According to r²SCAN+U, the (010) surface of brannerite-type MnV2O6 in C2/m (ending in MnV2O6 over MnV2O6) has an occupied surface-state level above the bulk VBM of 0.11 eV and an average surface stress (fxx + fyy)/2 (positive in tension) of 1.5 N/m.
At the r²SCAN level, the (10-10) surface of BaCa2MgSi2O8 in P-3 (ending in half a plane of BaMg over O) shows an occupied surface-state level above the bulk VBM of 0.30 eV and an average surface stress (fxx + fyy)/2 (positive in tension) of 0.3 N/m.
At the r²SCAN+U level, a (110)-oriented heterosite ferric orthophosphate surface (outermost layer O, subsurface O, P, half a plane of O, Fe, half a plane of O, O, O and P) shows an occupied surface-state level above the bulk VBM of 1.87 eV and an average surface stress (fxx + fyy)/2 (positive in tension) of -0.9 N/m.
According to r²SCAN, the (11-20) surface of VS in P63/mmc (ending in S over V) has an occupied surface-state level above the bulk VBM of 0.10 eV, an unoccupied surface-state position below the conduction band edge of 0.46 eV and an average surface stress (fxx + fyy)/2 (positive in tension) of 0.6 N/m.
At the r²SCAN level, a (110) slab of ceria (ceric oxide) in Fm-3m, cubic (outermost layer half a plane of CeO2, subsurface CeO2) shows an occupied surface-state level above the bulk VBM of 0.14 eV and an average surface stress (fxx + fyy)/2 (positive in tension) of 1.9 N/m.
According to r²SCAN+rVV10, a (110)-oriented CsCl-type barium monotelluride surface (outermost layer BaTe, subsurface BaTe) has an occupied surface-state level above the bulk VBM of 0.28 eV and an average surface stress (fxx + fyy)/2 (positive in tension) of 0.7 N/m.
According to r²SCAN+U, a (01-12)-oriented Ba6Ni5O15 surface in R32, rhombohedral (outermost layer O, subsurface Ni) has an occupied surface-state level above the bulk VBM of 0.35 eV, an unoccupied surface-state position below the conduction band edge of 0.58 eV and an average surface stress (fxx + fyy)/2 (positive in tension) of -1.5 N/m.
At the r²SCAN+rVV10 level, a (100) slab of baylissite (K2Mg(CO3)2·4H2O) (outermost layer H, subsurface O) shows an occupied surface-state level above the bulk VBM of 0.22 eV and an average surface stress (fxx + fyy)/2 (positive in tension) of 0.0 N/m.
According to r²SCAN, a (010)-oriented AgSbSO2F6 surface in P2_1/c, monoclinic (outermost layer O (out of SO), subsurface F, O, S (out of SO), 2 F, Ag (out of AgSb), Sb (out of AgSb), 2 F, O (out of SO), F, F, F, O, S (out of SO) and 2 F) has an occupied surface-state level above the bulk VBM of 0.35 eV and an average surface stress (fxx + fyy)/2 (positive in tension) of 0.2 N/m.
At the r²SCAN level, the (10-10) surface of KLaFe(CN)6 in P-31c (ending in 2 N over KLaN2) shows an occupied surface-state level above the bulk VBM of 0.15 eV, an unoccupied surface-state position below the conduction band edge of 0.90 eV and an average surface stress (fxx + fyy)/2 (positive in tension) of 0.2 N/m.
At the r²SCAN level, a (110)-oriented spinel magnesium orthogermanate surface (outermost layer half a plane of MgO2, subsurface MgGeO2) shows an occupied surface-state level above the bulk VBM of 1.60 eV, an unoccupied surface-state position below the conduction band edge of 0.31 eV and an average surface stress (fxx + fyy)/2 (positive in tension) of -1.5 N/m.
At the r²SCAN level, a (100)-oriented Bi2TiO5 surface in Cmc2_1, orthorhombic (outermost layer O, subsurface Bi, O and TiO) shows an occupied surface-state level above the bulk VBM of 0.23 eV and an average surface stress (fxx + fyy)/2 (positive in tension) of 0.1 N/m.
At the r²SCAN level, a (010)-oriented Rb3NpO4(OH)2·H2O surface in P2_1/c, monoclinic (outermost layer OH, subsurface RbH) shows an occupied surface-state level above the bulk VBM of 0.11 eV and an average surface stress (fxx + fyy)/2 (positive in tension) of 0.2 N/m.
At the r²SCAN+rVV10 level, a (010)-oriented BGSe surface in Pc, monoclinic (outermost layer half a plane of Se, subsurface BaGaSe) shows an occupied surface-state level above the bulk VBM of 0.32 eV, an unoccupied surface-state position below the conduction band edge of 0.24 eV and an average surface stress (fxx + fyy)/2 (positive in tension) of 0.4 N/m.
At the r²SCAN+U level, a (100)-oriented quadruple perovskite ErCu3Fe4O12 surface (outermost layer half a plane of Fe, subsurface 2 O) (remark: 4f levels left out) shows an occupied surface-state level above the bulk VBM of 0.50 eV and an average surface stress (fxx + fyy)/2 (positive in tension) of 0.0 N/m.
According to r²SCAN+U, a (001)-oriented BaV3O8 surface in P2_1/m, monoclinic (outermost layer O, subsurface Ba) has an occupied surface-state level above the bulk VBM of 0.14 eV and an average surface stress (fxx + fyy)/2 (positive in tension) of 0.0 N/m.